Simulation summary

r²SCAN predicts that Ti3V3Pt2 (space group R32) has a Fermi-level DOS including spin-orbit effects of 0.69 per eV per atom and a cohesive energy with SOC of 5.38 eV/atom. r²SCAN predicts that Au2AgBa3 (space group Cmmm) has a Fermi-level DOS including spin-orbit effects of 0.81 per eV per atom. r²SCAN predicts that Rh3HfB (space group Pm-3m) has a Fermi-level DOS including spin-orbit effects of 0.009 per eV per atom and a cohesive energy with SOC of 6.41 eV/atom. r²SCAN predicts that Pt9V2Ti (space group P4/mmm) has a Fermi-level DOS including spin-orbit effects of 0.65 per eV per atom and a cohesive energy with SOC of 5.66 eV/atom.